compound  space group  functional  result
MnCuAu2  Fm-3m  r2SCAN  states at the Fermi level per eV per atom of its element (Mn 3d) 0.28; states at the Fermi level per eV per atom of its element (Cu 3d) 0.072; states at the Fermi level per eV per atom of its element (Au 5d) 0.057
Zr$_{4}$NiCu  Cmmm, #65  r2SCAN  states at the Fermi level per eV per atom of its element (Zr 4d) 0.51; states at the Fermi level per eV per atom of its element (Ni 3d) 0.56; states at the Fermi level per eV per atom of its element (Cu 3d) 0.074
Sc$_{2}$Cu$_{3}$Ga  R$\bar{3}$m, #166  r2SCAN  states at the Fermi level per eV per atom of its element (Sc 3d) 0.94; states at the Fermi level per eV per atom of its element (Cu 3d) 0.12; states at the Fermi level per eV per atom of its element (Ga 4s) 0.030; states at the Fermi level per eV per atom of its element (Ga 4p) 0.33
Ca$_{9}$Sb$_{3}$N$_{2}$  P$\bar{3}$m1, #164  r2SCAN+rVV10  states at the Fermi level per eV per atom of its element (Ca 3d) 0.24; states at the Fermi level per eV per atom of its element (Sb 5s) 0.006; states at the Fermi level per eV per atom of its element (Sb 5p) 0.033; states at the Fermi level per eV per atom of its element (N 2p) 0.009
Ca$_{2}$AuAl$_{7}$  P$\bar{4}$m2, #115  r2SCAN  states at the Fermi level per eV per atom of its element (Ca 3d) 0.21; states at the Fermi level per eV per atom of its element (Au 5d) 0.071; states at the Fermi level per eV per atom of its element (Al 3p) 0.17
La$_{2}$Pd$_{6}$Ge  C2/m, #12  r2SCAN  states at the Fermi level per eV per atom of its element (La 5d) 0.55; states at the Fermi level per eV per atom of its element (La 4f) 0.073; states at the Fermi level per eV per atom of its element (Pd 4d) 0.29; states at the Fermi level per eV per atom of its element (Ge 4s) 0.080; states at the Fermi level per eV per atom of its element (Ge 4p) 0.90
Ti$_{2}$WC$_{3}$  C2/m, #12  r2SCAN  states at the Fermi level per eV per atom of its element (Ti 3d) 0.36; states at the Fermi level per eV per atom of its element (W 5d) 0.56; states at the Fermi level per eV per atom of its element (C 2p) 0.15
Mn$_{2}$Al  I4/mmm, #139  r2SCAN  states at the Fermi level per eV per atom of its element (Mn 3d) 0.92; states at the Fermi level per eV per atom of its element (Al 3p) 0.14
La$_{4}$MgIr  F$\bar{4}$3m, #216  r2SCAN  states at the Fermi level per eV per atom of its element (La 5d) 0.90; states at the Fermi level per eV per atom of its element (La 4f) 0.076; states at the Fermi level per eV per atom of its element (Ir 5d) 0.21
La$_{2}$IrAu$_{3}$Ge$_{4}$  P4mm, #99  r2SCAN  states at the Fermi level per eV per atom of its element (La 5d) 0.41; states at the Fermi level per eV per atom of its element (La 4f) 0.096; states at the Fermi level per eV per atom of its element (Ir 5d) 0.31; states at the Fermi level per eV per atom of its element (Au 5d) 0.094; states at the Fermi level per eV per atom of its element (Ge 4s) 0.045; states at the Fermi level per eV per atom of its element (Ge 4p) 0.30
V$_{3}$Al$_{2}$  C2/c, #15  r2SCAN  states at the Fermi level per eV per atom of its element (V 3d) 1.16; states at the Fermi level per eV per atom of its element (Al 3p) 0.12
TaFeRuPt  Pmmm, #47  r2SCAN  states at the Fermi level per eV per atom of its element (Ta 5d) 0.27; states at the Fermi level per eV per atom of its element (Fe 3d) 0.67; states at the Fermi level per eV per atom of its element (Ru 4d) 0.43; states at the Fermi level per eV per atom of its element (Pt 5d) 0.15